Computed values

We ran r2SCAN+rVV10 on La2PS [R-3m] and found that its conventional cell volume (hexagonal axes, 12 atoms) is 317.5 Å³ and its volume per atom is 26.46 Å³. We ran HISS on Fe7Co [R-3m] and found that its conventional cell volume (hexagonal axes, 24 atoms) is 305.5 Å³. We ran r2SCAN+rVV10 on BaHgTe2 [Pca21] and found that its conventional cell volume is 599.2 Å³ and its number of atoms in the cell is 16. When ZrSi3O8 [Cmmm] is calculated with PET-MAD-S 1.6 (machine-learned potential), the conventional cell volume (24 atoms) is 216.1 Å³. We ran HSE06 on HgTe [P42/mnm] and found that its conventional cell volume (8 atoms) is 298.9 Å³ and its volume per atom is 37.36 Å³. When BaAsF [Cmcm] is calculated with r²SCAN, the conventional cell volume is 288.2 Å³ and the number of atoms in the cell is 12. We ran HSE06 on Cr2OCl2 [Fddd] and found that its conventional cell volume is 771.6 Å³ and its number of formula units Z is 8. We ran r2SCAN+D3(BJ) on InGeTe3 [R-3] and found that its conventional cell volume (hexagonal axes, 30 atoms) is 955.7 Å³. When Ba5AgP [P21/m] is calculated with r²SCAN, the conventional cell volume (Z = 2) is 652.5 Å³ and the volume per atom is 46.61 Å³. We ran r2SCAN+rVV10 on MnP-type RuP and found that its conventional cell volume (8 atoms) is 107.0 Å³ and its volume per atom is 13.37 Å³. When Li3Lu3Te2O12 [P1] is calculated with HSE06, the conventional cell volume (Z = 1) is 226.2 Å³. When thortveitite (Sc2Si2O7) [C2/m] is calculated with r²SCAN, the conventional cell volume (22 atoms) is 253.1 Å³. When MnPO4·6H2O [Cc] is calculated with r2SCAN+U+rVV10, the conventional cell volume (Z = 4) is 745.9 Å³ and the volume per atom is 7.770 Å³. When Ca8Y [I4/mmm] is calculated with r²SCAN, the conventional cell volume (18 atoms) is 751.7 Å³ and the volume per atom is 41.76 Å³. We ran r²SCAN on BaMg3Te4 [Pm-3m] and found that its conventional cell volume (Z = 1) is 256.2 Å³. When TaMo2B2 [P4/mbm] is calculated with r²SCAN, the conventional cell volume (Z = 2) is 117.7 Å³.